{"formula": "Sr3P14", "sg": "P2_1/c", "case": "V_Sr, on the 4e position, fractional coordinates 0.2, 0.16, 0.39", "xc": "r2SCAN with HSE06 band edges", "remark": "further charges may be stable", "emission width at 300 K (electron capture at charge +2) [eV]": 0.42}
{"formula": "Ag2SiTe3", "sg": "Cmc2_1", "xc": "HSE06 + SOC", "undoped Seebeck coefficient with scattering by density of states (600 K) [μV/K]": -356, "undoped Seebeck coefficient with scattering by density of states (900 K) [μV/K]": -101}
{"formula": "BaSrMg2F8", "sg": "I-4", "xc": "r²SCAN", "rms displacement along one axis at 0 K (Ba) [Å]": 0.039, "rms displacement along one axis at 0 K (Sr) [Å]": 0.042, "rms displacement along one axis at 0 K (Mg) [Å]": 0.057, "rms displacement along one axis at 0 K (F) [Å]": 0.072}
{"formula": "Ti2FeCo3", "sg": "P-3m1", "xc": "r²SCAN", "mean Bader charge (Ti) [e]": 1.35, "mean Bader charge (Fe) [e]": 0.11, "mean Bader charge (Co) [e]": -0.94}
{"formula": "Mg2Cd4Se3STe2", "sg": "P1", "xc": "r²SCAN", "volume [Å³ per atom]": 29.5}
{"formula": "Ca(O2)Br", "sg": "C2/m", "xc": "r²SCAN", "electron mass (normal to the ab plane) [m_e]": 1.3, "electron mass (along a) [m_e]": 17, "electron mass (along b) [m_e]": 21}
{"formula": "ZrVMo", "sg": "Imma", "xc": "r²SCAN", "log moment slope with log volume": 9.46, "hydrostatic bulk modulus [GPa]": 165}
{"formula": "Cr2TiS4", "sg": "C2/m", "xc": "r²SCAN", "resistivity times mean free path along worst axis [×10⁻¹⁶ Ω m²]": 264, "spin polarisation of current [%]": 7}
{"formula": "CsRbCa2AsSb", "sg": "P4mm", "xc": "PET-OMAD-S (machine-learned potential)", "remark": "without LO-TO splitting", "highest zone-center phonon [cm⁻¹]": 207}
{"formula": "BaRu2O6", "sg": "P-31m", "xc": "r²SCAN", "bulk over shear modulus": 2.65, "longitudinal sound speed [km/s]": 5.28, "transverse sound speed [km/s]": 2.64, "mean sound speed [km/s]": 2.97, "Debye temperature [K]": 359, "minimum lattice thermal conductivity [W/(m K)]": 0.97}
{"formula": "BaCu5As3", "sg": "Cmcm", "xc": "r²SCAN", "calculated band gap [eV]": 0.00}
{"formula": "Sc5TiZn4", "sg": "P4/mmm", "xc": "r²SCAN", "volume [Å³ per atom]": 19.1}
{"formula": "Ta2VSb", "sg": "Ama2", "xc": "r²SCAN", "remark": "metallic, and in good metals electrons carry most of the heat", "bulk over shear modulus": 2.16, "longitudinal sound speed [km/s]": 4.92, "transverse sound speed [km/s]": 2.63, "mean sound speed [km/s]": 2.94, "Debye temperature [K]": 339, "minimum lattice thermal conductivity [W/(m K)]": 0.85}
{"formula": "Rb2CdVCl6", "sg": "Fm-3m", "xc": "r2SCAN+U+rVV10 shifted to the HSE06 gap", "onset of direct absorption at 10 per μm [eV]": 5.76, "direct absorption at 589 nm [per μm]": 0.00, "efficiency of an ideal solar cell 0.5 μm thick by direct absorption [%]": 0.1}
{"formula": "ZnGaAlTe3Se", "sg": "P1", "xc": "r2SCAN + SOC", "valence split off energy [eV]": 0.73, "valence spin splitting [meV]": 0.00, "valence spin splitting coefficient α [eV Å]": 0.20, "conduction spin splitting [meV]": 8, "conduction spin splitting coefficient α [eV Å]": 0.21}
{"formula": "(21-37)-oriented PtCu6 surface", "sg": "R-3m", "xc": "r²SCAN", "work function [eV]": 4.80}